Computed values

Compound	Symmetry	Method	Net moment [μB/formula unit]
orthorhombic Ba2PdGaSiP	Pmm2	r2SCAN+rVV10	0.00
tetragonal Sr2Nb3Ru8Sn5	I4/mmm	r2SCAN+rVV10	0.00
monoclinic TaVSe3	C2/m	r2SCAN+rVV10	0.00
orthorhombic TiNiP	Pnma	r²SCAN	0.00